First-principles data

| compound | symmetry | functional | result |
|---|---|---|---|
| cinnabar CdTe | P3121 | MACE-MPA-0 (machine-learned potential) | unit cell volume (6 atoms) 193.1 Å³ |
| Li2CoSi3 | P4332 | r²SCAN | conventional cell volume 313.9 Å³; number of atoms in the cell 24 |
| monoclinic MgIn4Se7 (magnesium indium selenide) | P21, No. 4 | HSEsol | volume of the unit cell (24 atoms) 676.1 Å³ |
| orthorhombic Mo2CrSi (molybdenum chromium silicide) | Ama2, No. 40 | r²SCAN | volume of the conventional unit cell 219.0 Å³; number of formula units Z 4; volume per atom 13.69 Å³ |